DFT results

SrCoF5 (space group C2/c); r2SCAN+U; C_V,m at 50 K: 37.1 J/(mol K); C_V,m at 100 K: 81.2 J/(mol K); C_V,m at 200 K: 130.2 J/(mol K); C_V,m at 298 K: 149.8 J/(mol K); C_V,m at 600 K: 167.3 J/(mol K); C_V,m at 1000 K: 172.2 J/(mol K)
Cu11Sb3 with Au on 11 of 22 Cu sites; r2SCAN meta-GGA (remark: it fails the test of stability); volumetric change from elements to compound: -3.05 %; heat of formation (ΔH_form): 0.0548 eV/atom; formation energy relative to competing phases: 0.10 eV/atom
La4ZnSi3 (space group Pmm2); r2SCAN meta-GGA; energy above the ground-state hull: 34 meV/atom; atomisation energy per atom: 4.59 eV atom⁻¹; DOS at the Fermi level: 0.50 per eV per atom; unrenormalised electronic heat capacity coefficient: 9.36 mJ/(mol K²); density: 5.53 g/cm^3
TiTaMo (space group C2/m); r2SCAN meta-GGA; energy above the ground-state hull: 7 meV/atom; atomisation energy per atom: 6.22 eV atom⁻¹; DOS at the Fermi level: 0.91 per eV per atom; unrenormalised electronic heat capacity coefficient: 6.42 mJ/(mol K²); density: 10.76 g/cm^3; E_form (SOC): -0.129 eV atom⁻¹
ZnCo3S4 (space group I-42m); harmonic phonons (r2SCAN, with PBEsol+U's Born charges); phonon zero-point energy computed with the r2SCAN functional: 42.5 meV/atom; vib. entropy (298 K, r2SCAN): 220.0 J/(mol K); C_V(298 K) from r2SCAN harmonic phonons: 177.6 J/(mol K)
amorphous Ta70C30 alloy; r2SCAN meta-GGA (remark: a learned potential made the glass); DOS at the Fermi level: 0.46 per eV per atom; noninteracting Sommerfeld coefficient: 1.3 ×10⁻⁴ k_B/K per atom
Mg2Pd5P2 (space group P4/mmm); r2SCAN meta-GGA; energy above the ground-state hull: 0.0 meV/atom; atomisation energy per atom: 4.09 eV atom⁻¹; DOS at the Fermi level: 0.21 per eV per atom; unrenormalised electronic heat capacity coefficient: 4.41 mJ/(mol K²); density: 7.75 g/cm^3
HfAgAu (space group P4/mmm); r2SCAN meta-GGA; energy above the ground-state hull: 82 meV/atom; atomisation energy per atom: 4.53 eV atom⁻¹; DOS at the Fermi level: 0.32 per eV per atom; unrenormalised electronic heat capacity coefficient: 2.25 mJ/(mol K²); density: 14.58 g/cm^3; E_form (SOC): -0.327 eV atom⁻¹